- NaInSe2 (No. 166), under 2 GPa: PBEsol ΔV/V0 -4.288 %
- alpha-Ti, under 4.5 GPa: PBEsol ΔV/V0 -3.476 %